Simulation summary

Within r²SCAN, SrTiTeO6 (P-31c) (at 300 K) is found to have an a-axis lattice thermal conductivity of a single 100 nm grain of 5.0 W m-1 K-1, a b-axis κph within one 100 nm crystallite of 5.0 W m-1 K-1 and a phonon thermal conductivity in the c direction inside one 100 nm grain of 2.6 W m-1 K-1.